DFT results

With DFT-r2SCAN, we obtain for Zn5S2Se2Te (space group No. 12) a mean distance from the Zn site to its 6 nearest neighbours of 2.701 Å.